First-principles data

compound, space group, functional, remark, result
Ti4AlCO2, P63/mmc, r2SCAN, -, density 4.75 g/cm³; energy above competing phases 59 meV/atom; cohesive energy 6.21 eV/atom; states at Fermi level 0.54 per eV per atom
CsAlO2, Fd-3m, r2SCAN, -, density 4.75 g/cm³; energy above competing phases -162 meV/atom; cohesive energy 5.26 eV/atom
CaBe2Ge2-type SrPt₂As₂, -, r2SCAN, -, density 10.4 g/cm³
scandium silver nitride Sc₃AgN, I4/mcm, r2SCAN, -, density 4.97 g/cm³
CaLaCo intermetallic, Cmcm, r2SCAN, -, density 4.20 g/cm³
amorphous Hf₂₃.₄Ba₁₄.₉O₆₁.₇, -, r²SCAN+rVV10, a learned potential made the glass, density 7.39 g/cm³
yttrium scandium nitride YSc₅N₆, C2/m, r2SCAN, -, density 4.61 g/cm³; energy above competing phases 39 meV/atom; cohesive energy 6.52 eV/atom
amorphous Al₁₈.₂Lu₉.₃Hf₆.₆Sc₄.₆O₆₁.₃, -, r²SCAN+rVV10, a learned potential made the glass, density 6.247 g/cm³; Young's modulus 142.662 GPa; mean coordination of the cations 5.498; mean bond length 2.038 Å; formation energy -3.524 eV/atom